orthorhombic MgAg2Zn10 (Fmmm); DFT-r2SCAN; bulk modulus: 86 GPa
W-terminated W2B (001) with a Pb (111) overlayer; r2SCAN+rVV10; interfacial work of separation: 2.44 J/m²; work of adhesion (limited to the metal's work of cohesion): 0.93 J/m²; wetting angle θ: 0 °; interfacial distance: 2.37 Å